DFT results

Within r²SCAN+rVV10, Ba₃BiAs (#14) is found to have an incompressibility of 25 GPa.
Within r²SCAN, ordered Cd₀.₅Zn₀.₅Sb₀.₅As₀.₅ (#14) is found to have an incompressibility of 57 GPa.
H₅NCl₂ (#44) was studied in vdW-DF2, where its incompressibility equals 16 GPa.
Within PET-MAD-S 1.6 (machine-learned potential), ordered CuAl₀.₅In₀.₅W₂O₈ (#5) is found to have an incompressibility of 130 GPa.
Within r²SCAN, Zr₅Pb₃B (#193) is found to have an incompressibility of 107 GPa.
Within r²SCAN, MoCoB (#62) is found to have an incompressibility of 329 GPa.
Cs₂W₃O₉(TeO₃) (#173) was studied in r²SCAN+D3, where its incompressibility equals 61 GPa.
Within r²SCAN, Ba₄In₃Sn (#25) is found to have an incompressibility of 25 GPa.